[HSE06] orthorhombic InPd4Sb3 (#44): unit cell volume = 322.6 Å³, number of atoms in the cell = 16
[PET-OMAD-S (machine-learned potential)] orthorhombic Na8AgAuBr6 (#71): cell volume V = 848.8 Å³, number of atoms in the cell = 32
[MACE-MPA-0 (machine-learned potential)] YSc2In2N5 (C2/m): unit cell volume (Z = 4) = 509.6 Å³
[r2SCAN] orthorhombic In4GaPSb4 (#44): volume of the conventional unit cell = 638.1 Å³, number of atoms in the cell = 20
[PBEsol] monoclinic TiPtCo2Si4 (#6): unit-cell volume = 107.6 Å³, number of formula units Z = 1
[r2SCAN] triclinic Bi8SiF6 (#1): cell volume (15 atoms) = 382.3 Å³
[HSEsol] orthorhombic MgZn2Se3 (#36): conventional cell volume (24 atoms) = 564.2 Å³
[vdW-DF-cx] Ge2AsS2 (C2/m): unit cell volume (20 atoms) = 436.4 Å³
[r2SCAN+rVV10] YCuOSe (P4/mmm): volume of the unit cell (16 atoms) = 263.7 Å³, volume per atom = 16.48 Å³
[r2SCAN+rVV10] triclinic KNaMnSe3 (#2): unit cell volume = 307.9 Å³, number of formula units Z = 2, volume per atom = 25.66 Å³
[HSE06] rhombohedral Ga4AlN2As3 (#160): unit cell volume (hexagonal axes, 30 atoms) = 538.2 Å³
[PET-OMat-S (machine-learned potential)] tetragonal Fe6AlAsN2 (#121): cell volume (Z = 2) = 213.2 Å³
[LDA] AlB2-type NbB2 (P6/mmm): unit-cell volume (Z = 1) = 26.88 Å³, volume per atom = 8.959 Å³
[HSE06] GdTaO4 (P2/c): unit cell volume (Z = 2) = 151.9 Å³, volume per atom = 12.66 Å³
[vdW-DF-C09] tetragonal WS2O (#123): volume of the unit cell (Z = 1) = 82.94 Å³
[PBE] monoclinic FeNi3B3 (#9): cell volume (28 atoms) = 239.0 Å³
[LDA] hexagonal ScNiP (#194): cell volume (Z = 2) = 83.88 Å³, volume per atom = 13.98 Å³
[BEEF-vdW] monoclinic WNbRuCu (#10): unit cell volume = 60.41 Å³, number of formula units Z = 1
[r2SCAN] rhombohedral Ni3GeBiS2 (#166): unit cell volume (hexagonal axes) = 346.1 Å³, number of formula units Z = 3
[r2SCAN+rVV10] monoclinic Pb5SnO8 (#10): cell volume V = 494.2 Å³, number of atoms in the cell = 28
[r2SCAN+rVV10] trigonal Hf4In2C3Bi2 (#164): unit cell volume (11 atoms) = 213.6 Å³
[HSEsol] monoclinic Cs16NaCu15Se16 (#12): cell volume (96 atoms) = 3158 Å³
[r2SCAN+rVV10] orthorhombic HfCuBi (#51): unit cell volume = 134.5 Å³, number of formula units Z = 2
[HSE12s] orthorhombic LiInMn2Sn2 (#74): volume of the conventional unit cell = 558.5 Å³, number of atoms in the cell = 24, volume per atom = 23.27 Å³